First-principles data

Crystal, Space group, Functional, Cell volume (15 atoms) [Å³]
Ti₂HfBa₃O₉, "P4/mmm, #123", MACE-MPA-0 (machine-learned potential), 205.9